Computed values

compound, space group, theory, remark, result
GeSi3, "R3m, No. 160", Tersoff (force field), -, unit cell volume (hexagonal axes) 247.7 Å³; number of atoms in the cell 12
TiBa3P3, "Cmce, No. 64", r²SCAN+rVV10, -, unit cell volume 1714 Å³; number of formula units Z 8
α-cristobalite SiO2, "P41212, No. 92", GGA-PBEsol, -, unit cell volume 179.2 Å³; number of formula units Z 4
GaLa2OBrF, "Cmcm, No. 63", r²SCAN+rVV10, -, unit-cell volume 498.7 Å³; number of formula units Z 4
AsH, "Ama2, No. 40", rev-vdW-DF2, doubtful: it relaxed to a cell whose proportions differ from the given one's by over 8%, unit cell volume 131.5 Å³; number of atoms in the cell 8; volume per atom 16.43 Å³
hexagonal P4O10, -, DFT-LDA, -, unit cell volume (hexagonal axes) 1130 Å³; number of formula units Z 6; volume per atom 13.45 Å³
Bi2AlGa, "P3m1, No. 156", SCAN, -, unit cell volume (4 atoms) 128.4 Å³
In5As3Sb2, "Cm, No. 8", PET-MAD-S 1.6 (machine-learned potential), -, volume of the unit cell 617.5 Å³; number of formula units Z 2
PdRb2Se4S2, "P42/m, No. 84", r²SCAN+rVV10, -, cell volume (18 atoms) 503.1 Å³
Pt2SeS, "P42, No. 77", GFN1-xTB (tight binding), -, conventional cell volume 300.1 Å³; number of atoms in the cell 16
AlSrGeH, "P3m1, No. 156", GGA-PBEsol, -, unit cell volume 75.06 Å³; number of formula units Z 1
SnTiBa2O6, "Fm-3m, No. 225", r2SCAN meta-GGA, -, volume of the unit cell 536.0 Å³; number of atoms in the cell 40
CsGe, "I41/acd, No. 142", r2SCAN meta-GGA, -, unit-cell volume 2498 Å³; number of formula units Z 32
zinc-blende GaAs, "F-43m, No. 216", PBE+D3, -, volume of the unit cell 188.0 Å³; number of formula units Z 4; volume per atom 23.50 Å³
CdBe4Te5, I-4, r2SCAN meta-GGA, -, unit cell volume (20 atoms) 496.0 Å³
PbSn4Si3, "Amm2, No. 38", GFN1-xTB (tight binding), -, cell volume V (16 atoms) 473.5 Å³; volume per atom 29.60 Å³
Cd5SSe4, "I-4, No. 82", GGA-PBEsol, -, unit-cell volume 547.8 Å³; number of formula units Z 2
In2Al2PAsSb2, "Cm, No. 8", BEEF-vdW, -, cell volume V 467.6 Å³; number of formula units Z 2
FePt2Ga, P4/mmm, DFT-LDA, -, unit-cell volume 54.47 Å³; number of formula units Z 1; volume per atom 13.62 Å³
RhScSb2, "P-3m1, No. 164", r2SCAN meta-GGA, -, unit cell volume (Z = 1) 88.84 Å³
BaAs3, "C2/m, No. 12", HSE06 hybrid DFT, -, conventional cell volume 896.6 Å³; number of atoms in the cell 32
CeNiSi2, Cmcm, r2SCAN meta-GGA, -, unit cell volume (Z = 4) 270.7 Å³
Ni4CuAgAl2, Cmmm, EAM (force field), doubtful: it relaxed to a cell whose proportions differ from the given one's by over 8%, cell volume (16 atoms) 218.3 Å³
In8Ta3Hf, "I4/mmm, No. 139", GGA-PBEsol, -, volume of the unit cell (24 atoms) 512.3 Å³